First-principles data

- CdZnTe$_2$ in Cm, no. 8: r2SCAN and r2SCAN+rVV10 refractive index for light polarized along the b axis 2.729, refractive index with the optical electric field at polar angle 35° from the z-axis and azimuthal angle 180° from the x-axis 2.737, refractive index with the optical electric field at polar angle 55° from the z-axis and azimuthal angle 0° from the x-axis 2.759
- HfNiSi$_2$ in P4/nmm, no. 129: PET-OMat-S (machine-learned potential) lowest optical-branch frequency at the BZ center (negative for an imaginary mode) 104.4 cm-1
- NbRhPdCu in I-4m2: r²SCAN mean Bader atomic volume of niobium 12.7 Å³, mean Bader atomic volume of rhodium 16.7 Å³, mean Bader atomic volume of palladium 16.2 Å³, mean Bader atomic volume of copper 11.9 Å³
- Zn$_4$BeS$_5$ in I$\bar{4}$m2, no. 119: r²SCAN electron Fröhlich coupling constant 0.569, electron polaron stabilization energy 27 meV, effective mass of the electron polaron 0.26 m0, hole Fröhlich coupling constant 0.963, polaron binding energy E$_p$ (holes) 46 meV, hole polaron effective mass 0.78 m0
- Li$_2$CeN$_2$ in P$\bar{3}$m1, no. 164, T = 300 K: r²SCAN phononic part of the thermal conductivity 7.6 W/m-K, isotopically pure κ$_{ph}$ 7.6 W/m-K, lattice contribution to the thermal conductivity with 100 nm grains 5.2 W/m-K, phonon thermal diffusivity 2.8 mm²/s, volumetric specific heat at constant volume 2.73 MJ/(m³ K), anharmonic phonon linewidth as a percentage of phonon frequency (weighted by heat capacity) 4.9
- WGe in P4/nmm, no. 129: r2SCAN-L volume 15.4 Å³/atom
- gamma-YDS, Y$_{i}$ center: r2SCAN with HSE06 band edges (remark: further charges may be stable) number of singly occupied orbitals in the +3 charge state 0.00, number of singly occupied orbitals in the +2 charge state 1, number of singly occupied orbitals in the +1 charge state 0.00, number of singly occupied orbitals in the 0 charge state 1, number of singly occupied orbitals in the -2 charge state 1, number of singly occupied orbitals in the -3 charge state 0.00
- BaCrOsO$_6$ in P312, no. 149: r2SCAN+SOC m$_{orb}$(Cr) for M ∥ c -0.106 Bohr magnetons, m$_{orb}$(Os) for M ∥ c -0.090 Bohr magnetons, orbital magnetic moment of chromium with spins along [1 $\bar{1}$ 0] -0.049 Bohr magnetons, orbital magnetic moment of osmium with spins along [1 $\bar{1}$ 0] -0.132 Bohr magnetons
- magnesium molybdate in F$\bar{4}$3m, no. 216: r²SCAN rigidity modulus 11 GPa, elastic modulus 32 GPa
- SrAg$_2$S$_2$ in P$\bar{3}$m1, no. 164: r²SCAN ν of the strongest IR band 176 cm-1, integrated intensity of the strongest infrared absorption band 863 km/mol, total infrared intensity 1373 km/mol, highest polar LO phonon frequency 256 cm-1
- WRh2Ir in Ama2: r²SCAN Fermi-level DOS including spin-orbit effects 0.68 per eV per atom, E$_{coh}$ with spin-orbit coupling 6.44 eV atom⁻¹
- MgZr$_4$SnC$_2$ in P$\bar{6}$m2, no. 187: r²SCAN width of the photon-energy range with hyperbolic dispersion 0.00 eV, average interband ε₂ between 800 and 2500 nm 30